## NbSe3 (P21/m)
OFR2 results
unit cell volume: 520.3 Å³
number of atoms in the cell: 24
volume per atom: 21.68 Å³

## tetragonal molybdenum trifluoride (MoF3) (I4/mmm)
r2SCAN results
conventional cell volume (64 atoms): 1047 Å³
volume per atom: 16.36 Å³

## tetragonal CdHgS4Zn2 (I-4)
vdW-DF-cx results
volume of the unit cell (16 atoms): 363.4 Å³

## orthorhombic AgRuW2 (Cmmm)
r2SCAN results
cell volume (8 atoms): 122.4 Å³

## cubic H6IrNaRa (F-43m)
PBEsol results
volume of the unit cell: 491.7 Å³
number of atoms in the cell: 36

## orthorhombic IrPtRh (Cmcm)
r2SCAN results
unit-cell volume (Z = 4): 172.8 Å³

## fluorite titanium dioxide (Fm-3m)
SevenNet-0 (machine-learned potential) results
unit cell volume: 112.2 Å³
number of formula units Z: 4

## orthorhombic NiPTa (Pnma)
MACE-MPA-0 (machine-learned potential) results
cell volume: 156.1 Å³
number of formula units Z: 4

## tetragonal AgInTe4Zn2 (I-42m)
r2SCAN+rVV10 results
unit cell volume: 492.0 Å³
number of formula units Z: 2

## monoclinic Cs4MoO4S4W (C2)
PBEsol results
unit cell volume: 791.8 Å³
number of formula units Z: 2

## Cr3Si-type GeV3
SCAN results
unit cell volume: 105.0 Å³
number of formula units Z: 2

## NbRh2 (I4/mmm)
r2SCAN results
volume of the conventional unit cell (Z = 2): 90.45 Å³

## MnAg2 (I4/mmm)
r2SCAN results
unit cell volume: 100.3 Å³
number of formula units Z: 2
volume per atom: 16.71 Å³

## HfGeW2Si2 (Amm2)
PET-OMAD-S (machine-learned potential) results
conventional cell volume (Z = 2): 183.7 Å³
volume per atom: 15.31 Å³

## monoclinic Cu2O11Ta4 (C2/c)
HSE06 results
volume of the unit cell: 833.7 Å³
number of formula units Z: 4
volume per atom: 12.26 Å³

## tetragonal C2SiTi (P-4m2)
PET-OMAD-S (machine-learned potential) results
volume of the unit cell: 46.60 Å³
number of atoms in the cell: 4
volume per atom: 11.65 Å³

## hexagonal ordered Sc0.5Ga0.5N (P-6m2)
PET-OMat-S (machine-learned potential) results
unit-cell volume: 50.34 Å³
number of atoms in the cell: 4

## orthorhombic Cu2LaP2 (Fmmm)
MACE-MPA-0 (machine-learned potential) results
unit cell volume: 342.0 Å³
number of atoms in the cell: 20

## tetragonal AlIn6N7 (I-4m2)
PBEsol results
unit cell volume (28 atoms): 410.7 Å³
volume per atom: 14.67 Å³

## HfNb3Si4 (Pm)
PBE results
unit cell volume: 127.5 Å³
number of formula units Z: 1

## cubic BeO4Rb2Ti (F-43m)
r2SCAN results
unit-cell volume (Z = 4): 497.9 Å³
volume per atom: 15.56 Å³

## orthorhombic Ni4Si4TiZr (Cmmm)
PBEsol results
volume of the conventional unit cell: 261.0 Å³
number of formula units Z: 2

## half-Heusler yttrium palladium bismuthide (F-43m)
SevenNet-l3i5 (machine-learned potential) results
unit cell volume: 306.2 Å³
number of formula units Z: 4

## rhombohedral Hf3PtS7Te (R3m)
PBEsol results
volume of the unit cell (hexagonal axes, Z = 3): 799.0 Å³
volume per atom: 22.20 Å³